Computed values

Calculations on Mg3B2O6 (space group Pnnm) with PET-OMat-S (machine-learned potential) yield a unit cell volume (Z = 2) of 210.9 Å³.

With r2SCAN+rVV10, we obtain for rhombohedral K-Ag-Bi compound K5AgBi2 (space group R-3m) a unit cell volume (hexagonal axes, Z = 3) of 915.1 Å³.

With PBE, we obtain for rhombohedral ordered Si0.5Sn0.5 (space group R3m) a unit cell volume (hexagonal axes) of 836.7 Å³, a number of atoms in the cell of 30 and a volume per atom of 27.89 Å³.

Calculations on orthorhombic HfZrWN3 (hafnium zirconium tungsten nitride) (space group Imm2) with PBE yield a unit cell volume (Z = 2) of 136.4 Å³.

With r2SCAN+rVV10, we obtain for monoclinic Be2Si2AsP3 (space group C2) a unit cell volume of 273.9 Å³ and a number of formula units Z of 2.

Calculations on tetragonal Y-Zr-In compound YZrIn2 (space group P4/mmm) with r2SCAN yield a unit cell volume of 95.52 Å³ and a number of formula units Z of 1.

Calculations on tetragonal Cs-Au-Sn compound CsAu4Sn3 (space group P4/mmm) with PBE yield a unit cell volume of 222.0 Å³, a number of atoms in the cell of 8 and a volume per atom of 27.75 Å³.

With PBEsol, we obtain for rhombohedral Cu-Rh-Al compound CuRhAl12 (space group R-3) a unit cell volume (hexagonal axes) of 642.8 Å³, a number of atoms in the cell of 42 and a volume per atom of 15.31 Å³.

Calculations on Th2Rh6Be (space group Fm-3m) with r2SCAN yield a unit cell volume of 588.6 Å³, a number of formula units Z of 4 and a volume per atom of 16.35 Å³.

With SevenNet-0 (machine-learned potential), we obtain for monoclinic MnFeGaAs (manganese iron gallium arsenide) (space group P21) a unit cell volume of 106.5 Å³ and a number of formula units Z of 2.

With r2SCAN, we obtain for monoclinic Sr3Os2O10 (strontium osmium oxide) (space group C2/m) a unit cell volume (Z = 2) of 415.2 Å³.

With vdW-DF2, we obtain for monoclinic ZnAs2 (zinc arsenide) (space group P21/c) a unit cell volume of 640.3 Å³ and a number of formula units Z of 8.

Calculations on monoclinic Ta-W compound TaW (space group P2/m) with SevenNet-0 (machine-learned potential) yield a unit cell volume (Z = 3) of 102.7 Å³.

With PET-OMAD-S (machine-learned potential), we obtain for orthorhombic Y2Si3 (yttrium silicide) (space group Fdd2) a unit cell volume (40 atoms) of 757.9 Å³.

Calculations on La2AgScSe5 (space group Cmc21) with r2SCAN+rVV10 yield a unit cell volume of 886.7 Å³ and a number of atoms in the cell of 36.

Calculations on Co2Sn3 (space group P-4c2) with PBEsol yield a unit cell volume (Z = 4) of 349.9 Å³.